compound  symmetry  theory  calculated band gap [eV]  measured
tetragonal Ga2Se3  I4_1md  DD-RSH-CAM  3.31  Ga2Se3 (phase not stated): band gap = 1.98 eV